{"compound": "RaLaEuZnO5", "space_group": "No. 69", "method": "r2SCAN", "Zn–O nearest-neighbor distance [angstrom]": 1.95, "Eu–O nearest-neighbor distance [angstrom]": 2.29, "La–O nearest-neighbor distance [angstrom]": 2.36, "Ra–O nearest-neighbor distance [angstrom]": 2.91}
{"compound": "YMg2Pd4In", "space_group": "No. 166", "method": "r2SCAN", "bulk modulus [GPa]": 107}
{"compound": "LiAlTe2", "space_group": "No. 115", "method": "r²SCAN+rVV10", "average volume per atom [A^3/atom]": 29.3}
{"compound": "CuFeAsO6", "space_group": "C2/c", "method": "HSE06", "largest unsigned sphere-projected magnetic moment among iron sites [μB]": 2.60, "largest unsigned sphere-projected magnetic moment among copper sites [μB]": 0.79}
{"compound": "Ca2Mg3Ga4", "space_group": "No. 64", "method": "r2SCAN", "average volume per atom [A^3/atom]": 21.9}
{"compound": "CuPdTeO6", "space_group": "C2/c", "method": "r2SCAN", "specific heat cv at 298 K [J/(g K)]": 0.415}
{"compound": "YFeGe2", "space_group": "No. 62", "method": "r²SCAN + SOC", "orbital magnetic moment of iron with spins along the b axis [μB]": 0.073, "mL(Fe) with spins along the c direction [μB]": 0.065}
{"compound": "Rb2Hg2UBr6", "space_group": "No. 12", "method": "r²SCAN+rVV10", "absolute local spin moment on U including SOC [μB]": 1.83}
{"compound": "MnSn2TaO8", "space_group": "Cmm2", "method": "HSE12", "net spin moment [μ_B/atom]": 0.33}
{"compound": "Sc3Hf2ZrN6", "space_group": "C2/m", "method": "r2SCAN", "product of resistivity and electron mean free path along the least favourable axis [×10⁻¹⁶ Ω m²]": 11.8}
{"compound": "Pd5Te2", "space_group": "No. 15", "method": "r2SCAN", "calculated band gap [eV]": 0.00}
{"compound": "CaYIrRh3", "space_group": "No. 160", "method": "WC", "density of states N(E) averaged over approximately EF ± 0.4 eV [states/eV per atom]": 0.844}
{"compound": "Mg2Ag5Ga2", "space_group": "No. 15", "method": "r2SCAN", "enthalpy of formation [eV per atom]": -0.07}
{"compound": "Ge2Sb2Te5(0001)/Bi2O2Se(103) stack", "method": "r²SCAN+rVV10 with HSE06 band edges", "valence-band edge of the film above that of the substrate [eV]": 0.65}
{"compound": "Rb3Ac2BiS6", "space_group": "No. 12", "system": "lead incorporated on the bismuth sublattice", "method": "HSE06", "(0/+) defect level above the top of the valence band [eV]": 0.74, "(0/+) defect level below the bottom of the conduction band [eV]": 3.02, "(-/0) defect level above the top of the valence band [eV]": 0.74, "(-/0) defect level below the bottom of the conduction band [eV]": 3.02}
{"compound": "MgRh2P", "space_group": "No. 62", "method": "r2SCAN", "unscreened Drude plasma energy [eV]": 3.62, "unscreened plasma energy (minimum over polarisation directions) [eV]": 2.55, "lowest plasmon excitation energy [eV]": 20.42, "plasmonic figure of merit −ε′/ε″ at 633 nm": 0.04, "solar absorptivity of the opaque material [%]": 47, "visible transmittance T_vis at a film thickness of 10 nm [%]": 32}
{"compound": "film of CdZnTe2(112) [zincblende (110)] on CdSnAs2(110), lattice match 2", "method": "r²SCAN+rVV10", "reversible work per unit area to separate the interface into two free surfaces [J/m^2]": 1.01, "minimum atom–atom separation across the interface [angstrom]": 2.41, "interface dipole Δ [eV]": 0.02}
{"compound": "Hf3TaSe8", "space_group": "P2/m", "system": "sheet, 2 layers", "method": "rev-vdW-DF2", "cleaving energy [J/m^2]": 0.39}
{"compound": "Sc2ZrAlC", "space_group": "No. 123", "method": "HSE06", "density of states N(E) averaged over approximately EF ± 0.4 eV [states/eV per atom]": 0.320}
{"compound": "AgZnAlF6", "space_group": "No. 163", "method": "r2SCAN", "highest lattice vibrational frequency [1/cm]": 657, "frequency of the highest longitudinal optical (LO) mode at the Γ point [1/cm]": 657, "average phonon frequency ⟨ω⟩ [1/cm]": 290, "equivalent Debye temperature for the first phonon frequency moment [K]": 557, "maximum phonon gap width Δω_max [1/cm]": 59, "ZPE [meV per atom]": 54.0}
{"compound": "Co7Si", "space_group": "Fm-3m", "method": "PBEsol+DMFT at 600 K with a fixed double counting", "magnetic-ion character at the poorer band edge in DMFT, set to 0 if gapless or if a wide band determines the gap [%]": 0.00}
{"compound": "cubic SrZrO3(100)/KMgF3(100) stack", "method": "r²SCAN+rVV10 with HSE06 band edges", "valence-band edge of the film above that of the substrate [eV]": 3.77, "conduction-band edge of the film above that of the substrate [eV]": -1.18}
{"compound": "BeMg4SSe4", "space_group": "R3m", "method": "HSE06", "electron band mass [m_e]": 0.22}
{"compound": "YRh4P2", "space_group": "No. 136", "method": "r2SCAN", "mean Y Bader volume [Å^3]": 13.9, "mean Rh Bader volume [Å^3]": 15.7, "mean P Bader volume [Å^3]": 14.2}
{"compound": "AuInTe2", "space_group": "No. 1", "method": "r²SCAN+D3(BJ)", "crystal density [g/cm3]": 7.678, "mean distance to the closest neighbouring atom [angstrom]": 2.717, "unit-cell parameter a [angstrom]": 4.406, "b-axis length [angstrom]": 7.630, "unit cell dimension c [angstrom]": 8.267, "average distance from In to its 5 nearest neighbors [angstrom]": 2.902}
{"compound": "ScSbTe", "space_group": "Pnma", "method": "r2SCAN", "r2SCAN gap without SOC [eV]": 0.10}
{"compound": "Y2Cu2Sn", "space_group": "No. 71", "method": "r2SCAN", "plasma frequency [eV]": 3.61, "√⟨v_F²⟩ [×10⁵ m/s]": 3.98, "resistivity–mean free path product (ρλ) [×10⁻¹⁶ Ω m²]": 16.3, "smallest intraband plasma frequency [eV]": 3.08, "maximum Drude plasma frequency [eV]": 4.01, "best-axis ρλ [×10⁻¹⁶ Ω m²]": 14.2}
{"compound": "α-SnS", "space_group": "No. 62", "measured": "Debye temperature = 270 K (orthorhombic, 80 K)", "method": "HSEsol", "Debye temperature θD [K]": 247}
{"compound": "CsMg4Bi3", "space_group": "P4/mmm", "method": "LDA", "enthalpy of formation [eV per atom]": -0.40}
{"compound": "(C6H4O2)(C6I2F4)", "space_group": "No. 2", "method": "r²SCAN+rVV10", "electron band mass [m_e]": 3.80}
{"compound": "NbVMo2F12", "space_group": "No. 139", "method": "MS1", "remark": "not the ground state", "calculated band gap [eV]": 0.00}
{"compound": "Zr2ZnAs", "space_group": "No. 11", "method": "r2SCAN", "bulk modulus [GPa]": 130}